Crystal & Symmetry & Functional & Result \\
\hline
Ga6BAs7 & R3m & DFT-r2SCAN & cell volume V (hexagonal axes, Z = 3) 903.2 Å³; volume per atom 21.50 Å³ \\
CZTSe & No. 121 & LAK & unit cell volume 390.4 Å³; number of atoms in the cell 16; volume per atom 24.40 Å³ \\
orthorhombic Cu$_{2}$HoLiCl$_{6}$ & Pmn2$_{1}$, #31 & DFT-r2SCAN & cell volume V 470.8 Å³; number of formula units Z 2 \\
In$_2$S$_2$Se & No. 109 & PET-OMat-S (machine-learned potential) & unit-cell volume 649.4 Å³; number of atoms in the cell 20 \\
Nb2Ru7 & C2/m & PET-OMat-S (machine-learned potential) & unit cell volume (18 atoms) 271.7 Å³ \\
YAgSnSe$_3$ & No. 63 & DFT-r2SCAN & unit cell volume 598.3 Å³; number of atoms in the cell 24 \\
Cd4Zn3Te7 & Imm2 & PET-OMAD-S+D3(BJ) (machine-learned potential) & unit-cell volume 847.2 Å³; number of formula units Z 2; volume per atom 30.26 Å³ \\
HfTiN2 & R-3m & DFT-r2SCAN & volume of the unit cell (hexagonal axes, 12 atoms) 127.2 Å³ \\
Ca8P5Se & I-4 & DFT-r2SCAN & unit cell volume 667.8 Å³; number of atoms in the cell 28 \\
ordered Sc$_{0.625}$Ga$_{0.375}$N & No. 21 & DFT-PBEsol & unit cell volume (32 atoms) 339.9 Å³; volume per atom 10.62 Å³ \\
chalcopyrite copper aluminum disulfide & - & DFT-r2SCAN & conventional cell volume 295.6 Å³; number of atoms in the cell 16; volume per atom 18.47 Å³ \\
TiRu4Si2Ge & Pmmm & MACE-MPA-0 (machine-learned potential) & unit cell volume 106.0 Å³; number of atoms in the cell 8 \\
Ba$_3$SiO & No. 62 & DFT-HSE06 & volume of the conventional unit cell (Z = 4) 616.0 Å³; volume per atom 30.80 Å³ \\
Ca2B5O9Cl·H2O & Cc & DFT-r2SCAN & conventional cell volume (Z = 4) 816.0 Å³ \\
BaHfSe$_3$ & No. 167 & DFT-r2SCAN & cell volume (hexagonal axes, Z = 6) 844.2 Å³ \\
cotunnite-type cadmium fluoride & - & DFT-PBEsol & conventional cell volume (Z = 4) 144.8 Å³; volume per atom 12.06 Å³ \\